Calculated properties

Cs₂RbAsF₆ (space group Fm-3m) by r²SCAN → unit cell volume (Z = 4) 836.1 Å³